First-principles data

1. As$_{2}$Te$_{2}$Se (space group R$\bar{3}$m, no. 166): G0W0@r2SCAN computed E$_{g}$^G₀W₀ 0.71 eV [measured: As2Te2Se (amorphous): optical gap 0.83 eV (298 K, photon energy where absorption coefficient is about 8 cm-1, optical transmission)]
2. NdTa$_{2}$O$_{6}$F (space group Imma, no. 74): G0W0@r2SCAN (remark: 4f levels left out) computed E$_{g}$^G₀W₀ 5.20 eV
3. pyrite-type GeN$_{2}$ (space group Pa$\bar{3}$, no. 205): G0W0@r2SCAN computed E$_{g}$^G₀W₀ 4.05 eV